r²SCAN+rVV10 run on hexagonal CdS(11-20) on top of cubic SnTe(100) finished: ideal work of separation = 0.34 J m-2, smallest cross-interface atomic separation = 2.70 Å, interface dipole potential step ΔV = 0.23 eV
r2SCAN meta-GGA run on NaAl(CO3)(OH)2 (Imma) finished: C44 = 17.9 GPa, C55 = 28.6 GPa, C66 = 10.2 GPa
r2SCAN meta-GGA run on Mg14SnSi (P-6m2) finished: real part of the dielectric constant at a wavelength of 633 nm = -34, absorptive part ε2 of the complex permittivity for 633 nm light = 21
r²SCAN+rVV10 run on MgAuInSe2 (Pccm) finished: ρ_calc = 6.49 g/cm^3, E_hull (compound itself excluded from the hull) = 270 meV/atom, cohesive energy of the solid = 3.33 eV/atom, Fermi-level density of states = 0.12 per eV per atom
r2SCAN meta-GGA run on HfNi2Ga5 (I4/mmm) finished: shear modulus of elasticity = 71.1 GPa, Young's modulus of elasticity = 181 GPa, Poisson coefficient = 0.27, ρ_calc = 9.34 g/cm^3, bulk modulus of elasticity = 130 GPa, A^U = 0.05
r²SCAN+rVV10 run on CaZnInBr5 (C2/c) finished: average volume per atom = 32.7 Å3/atom
r2SCAN meta-GGA run on Mg3Ag2Al (P4/mmm) finished: plasma frequency = 6.98 eV, vF,rms = 11.1 ×10⁵ m/s, resistivity–mean free path product (ρλ) = 11.8 ×10⁻¹⁶ Ω m², minimum unscreened plasma frequency = 6.94 eV, maximum plasma energy ħω_p = 7.00 eV, resistivity scaling figure of merit ρλ for the best axis = 11.7 ×10⁻¹⁶ Ω m²
r2SCAN meta-GGA run on Na2Pd2NpS4 (C2/m) finished: magnetic moment per atom = 0.00 μB per atom